Calculated properties

r²SCAN gives intermetallic Sc3Hf4Zr in No. 25 an E above hull of 55 meV atom⁻¹, an E_coh of 5.36 eV per atom, an electronic density of states at the Fermi level N(EF) of 0.86 per eV per atom, a bare Sommerfeld coefficient of 16.16 mJ/(mol K²), a crystallographic density Dx of 8.56 g cm⁻³ and an E_form (SOC) of 0.042 eV per atom.
r²SCAN gives intermetallic TaCrNi14 in No. 123 an E above hull of 38 meV atom⁻¹, an E_coh of 4.83 eV per atom, an electronic density of states at the Fermi level N(EF) of 1.20 per eV per atom, a bare Sommerfeld coefficient of 45.1 mJ/(mol K²), a crystallographic density Dx of 9.92 g cm⁻³ and an E_form (SOC) of -0.049 eV per atom.
r²SCAN gives intermetallic Ba2Sr2Pt in No. 123 an E above hull of 35 meV atom⁻¹, an E_coh of 3.11 eV per atom, an electronic density of states at the Fermi level N(EF) of 0.72 per eV per atom, a bare Sommerfeld coefficient of 8.45 mJ/(mol K²), a crystallographic density Dx of 4.39 g cm⁻³ and an E_form (SOC) of -0.407 eV per atom.
r²SCAN predicts that ordered Ni3Ga0.75Al0.25 in No. 123 has an E above hull of 0.0 meV atom⁻¹, an E_coh of 4.56 eV per atom, an electronic density of states at the Fermi level N(EF) of 0.52 per eV per atom, a bare Sommerfeld coefficient of 4.88 mJ/(mol K²) and a crystallographic density Dx of 8.83 g cm⁻³.
r²SCAN predicts that intermetallic Ti5Rh4Ga in No. 123 has an E above hull of 81 meV atom⁻¹, an E_coh of 5.50 eV per atom, an electronic density of states at the Fermi level N(EF) of 1.05 per eV per atom, a bare Sommerfeld coefficient of 24.7 mJ/(mol K²) and a crystallographic density Dx of 8.02 g cm⁻³.
r²SCAN gives the scandium indium titanium sulfide Sc3In3TiS8 in No. 166 an E above hull of 56 meV atom⁻¹, an E_coh of 4.68 eV per atom, an electronic density of states at the Fermi level N(EF) of 0.02 per eV per atom, a bare Sommerfeld coefficient of 0.9 mJ/(mol K²) and a crystallographic density Dx of 3.76 g cm⁻³.
r2SCAN+rVV10 gives SrZr4Se8 in R-3m an E above hull of 8 meV atom⁻¹, an E_coh of 5.35 eV per atom, an electronic density of states at the Fermi level N(EF) of 0.36 per eV per atom, a bare Sommerfeld coefficient of 11.0 mJ/(mol K²) and a crystallographic density Dx of 5.00 g cm⁻³.
r²SCAN predicts that Zr4W3 in P6/mmm has an E above hull of 114 meV atom⁻¹, an E_coh of 6.64 eV per atom, an electronic density of states at the Fermi level N(EF) of 0.85 per eV per atom, a bare Sommerfeld coefficient of 13.93 mJ/(mol K²), a crystallographic density Dx of 11.04 g cm⁻³ and an E_form (SOC) of 0.036 eV per atom.
r²SCAN predicts that MgZr2Ru5B2 in P4/mbm has an E above hull of 17 meV atom⁻¹, an E_coh of 6.22 eV per atom, an electronic density of states at the Fermi level N(EF) of 0.76 per eV per atom, a bare Sommerfeld coefficient of 17.9 mJ/(mol K²) and a crystallographic density Dx of 8.95 g cm⁻³.
r²SCAN gives ScMgPt5Si2 in P4/mmm an E above hull of 76 meV atom⁻¹, an E_coh of 5.75 eV per atom, an electronic density of states at the Fermi level N(EF) of 0.42 per eV per atom, a bare Sommerfeld coefficient of 9.00 mJ/(mol K²), a crystallographic density Dx of 12.9 g cm⁻³ and an E_form (SOC) of -0.897 eV per atom.
r²SCAN gives intermetallic NbVCo6 in No. 160 an E above hull of 52 meV atom⁻¹, an E_coh of 4.95 eV per atom, an electronic density of states at the Fermi level N(EF) of 0.81 per eV per atom, a bare Sommerfeld coefficient of 15.20 mJ/(mol K²) and a crystallographic density Dx of 9.02 g cm⁻³.
r²SCAN gives intermetallic La2NiZn in No. 11 an E above hull of 19 meV atom⁻¹, an E_coh of 3.78 eV per atom, an electronic density of states at the Fermi level N(EF) of 0.69 per eV per atom, a bare Sommerfeld coefficient of 6.52 mJ/(mol K²) and a crystallographic density Dx of 6.57 g cm⁻³.
r²SCAN gives the ytterbium cobalt silicide Yb5Co4Si14 in No. 14 an E above hull of 29 meV atom⁻¹, an E_coh of 4.63 eV per atom, an electronic density of states at the Fermi level N(EF) of 0.73 per eV per atom, a bare Sommerfeld coefficient of 39.8 mJ/(mol K²), a crystallographic density Dx of 6.77 g cm⁻³ and an E_form (SOC) of -0.548 eV per atom.
r²SCAN gives titanium diberyllide (TiBe2) in No. 227 an E above hull of 0.0 meV atom⁻¹, an E_coh of 4.34 eV per atom, an electronic density of states at the Fermi level N(EF) of 0.34 per eV per atom, a bare Sommerfeld coefficient of 2.43 mJ/(mol K²) and a crystallographic density Dx of 3.29 g cm⁻³. As measured, it has a Sommerfeld coefficient of 56.31 mJ/(mol K²) (zero field, at 0 K, low-temperature heat capacity) and a density of 3.262 g/cm³ (X-ray density).
r²SCAN gives Ag7Al2 in P-3m1 an E above hull of 52 meV atom⁻¹, an E_coh of 3.04 eV per atom, an electronic density of states at the Fermi level N(EF) of 0.27 per eV per atom, a bare Sommerfeld coefficient of 5.85 mJ/(mol K²) and a crystallographic density Dx of 8.90 g cm⁻³.
r²SCAN gives the strontium gold phosphide SrAuP in No. 187 an E above hull of 7 meV atom⁻¹, an E_coh of 3.91 eV per atom, an electronic density of states at the Fermi level N(EF) of 0.12 per eV per atom, a bare Sommerfeld coefficient of 0.81 mJ/(mol K²), a crystallographic density Dx of 7.55 g cm⁻³ and an E_form (SOC) of -1.056 eV per atom.
r²SCAN gives the yttrium platinum boride Y2Pt6B in No. 225 an E above hull of 13 meV atom⁻¹, an E_coh of 6.43 eV per atom, an electronic density of states at the Fermi level N(EF) of 0.89 per eV per atom, a bare Sommerfeld coefficient of 18.90 mJ/(mol K²), a crystallographic density Dx of 15.34 g cm⁻³ and an E_form (SOC) of -0.994 eV per atom.
r²SCAN predicts that intermetallic Rh2PtZn in No. 12 has an E above hull of 82 meV atom⁻¹, an E_coh of 4.74 eV per atom, an electronic density of states at the Fermi level N(EF) of 0.89 per eV per atom, a bare Sommerfeld coefficient of 8.40 mJ/(mol K²), a crystallographic density Dx of 13.83 g cm⁻³ and an E_form (SOC) of -0.232 eV per atom.
r2SCAN+rVV10 predicts that the lanthanum yttrium oxide La3YO in No. 221 has an E above hull of 56 meV atom⁻¹, an E_coh of 5.23 eV per atom, an electronic density of states at the Fermi level N(EF) of 0.72 per eV per atom, a bare Sommerfeld coefficient of 8.50 mJ/(mol K²) and a crystallographic density Dx of 6.29 g cm⁻³.
r²SCAN gives intermetallic HfAuIn in No. 139 an E above hull of 105 meV atom⁻¹, an E_coh of 4.47 eV per atom, an electronic density of states at the Fermi level N(EF) of 0.24 per eV per atom, a bare Sommerfeld coefficient of 1.71 mJ/(mol K²), a crystallographic density Dx of 12.47 g cm⁻³ and an E_form (SOC) of -0.425 eV per atom.
r²SCAN predicts that the scandium titanium selenide Sc6TiSe8 in No. 225 has an E above hull of 31 meV atom⁻¹, an E_coh of 5.09 eV per atom, an electronic density of states at the Fermi level N(EF) of 0.40 per eV per atom, a bare Sommerfeld coefficient of 14.2 mJ/(mol K²) and a crystallographic density Dx of 4.95 g cm⁻³.
r²SCAN predicts that intermetallic Ca2Pd3Ga5 in No. 72 has an E above hull of 0.0 meV atom⁻¹, an E_coh of 3.78 eV per atom, an electronic density of states at the Fermi level N(EF) of 0.38 per eV per atom, a bare Sommerfeld coefficient of 8.9 mJ/(mol K²) and a crystallographic density Dx of 6.65 g cm⁻³.
r²SCAN predicts that the cerium palladium silicide Ce2Pd3Si3 in No. 59 has an E above hull of 0.0 meV atom⁻¹, an E_coh of 5.23 eV per atom, an electronic density of states at the Fermi level N(EF) of 0.73 per eV per atom, a bare Sommerfeld coefficient of 13.84 mJ/(mol K²) and a crystallographic density Dx of 7.40 g cm⁻³.
r²SCAN predicts that intermetallic ZrNi2Au in No. 119 has an E above hull of 79 meV atom⁻¹, an E_coh of 5.02 eV per atom, an electronic density of states at the Fermi level N(EF) of 0.30 per eV per atom, a bare Sommerfeld coefficient of 2.80 mJ/(mol K²), a crystallographic density Dx of 11.51 g cm⁻³ and an E_form (SOC) of -0.440 eV per atom.